{"compound": "tetragonal Cs2Rb2OAt2", "space_group": "I4/mmm", "method": "HSE", "unit cell volume [Å³]": 645.1, "number of formula units Z": 2, "volume per atom [Å³]": 46.08}
{"compound": "orthorhombic SrLi2Pd", "space_group": "Cmcm", "method": "PET-OMat-S (machine-learned potential)", "unit cell volume (16 atoms) [Å³]": 382.7, "volume per atom [Å³]": 23.92}
{"compound": "trigonal In5BN6", "space_group": "P31m", "method": "GFN1-xTB (tight binding)", "unit cell volume [Å³]": 180.1, "number of atoms in the cell": 12, "volume per atom [Å³]": 15.01}
{"compound": "orthorhombic TiMo3", "space_group": "Immm", "method": "HSE03", "unit cell volume (Z = 2) [Å³]": 123.6}
{"compound": "V6N", "space_group": "P-31m", "method": "r²SCAN", "unit cell volume [Å³]": 86.63, "number of formula units Z": 1}
{"compound": "rhombohedral Y8SiP3Te4", "space_group": "R-3m", "method": "r2SCAN+rVV10", "unit cell volume (hexagonal axes, Z = 3) [Å³]": 1249}
{"compound": "Li7Pt2", "space_group": "P-31m", "method": "BEEF-vdW", "unit cell volume [Å³]": 141.3, "number of formula units Z": 1, "volume per atom [Å³]": 15.70}
{"compound": "willemite-II silicon nitride", "method": "r²SCAN", "unit cell volume [Å³]": 267.3, "number of formula units Z": 4, "volume per atom [Å³]": 9.546}
{"compound": "monoclinic Mg2Sn5Se12", "space_group": "P2/m", "method": "r²SCAN", "unit cell volume (19 atoms) [Å³]": 506.5, "volume per atom [Å³]": 26.66}
{"compound": "cubic Hf2Pd", "space_group": "Fd-3m", "method": "r²SCAN", "unit cell volume [Å³]": 1911, "number of atoms in the cell": 96}
{"compound": "rhombohedral YTaC2", "space_group": "R-3m", "method": "r²SCAN", "unit cell volume (hexagonal axes, 12 atoms) [Å³]": 157.8}
{"compound": "orthorhombic Pr2GaAl2Ge", "space_group": "Pmm2", "method": "r2SCAN+rVV10", "unit cell volume (6 atoms) [Å³]": 138.4, "volume per atom [Å³]": 23.06}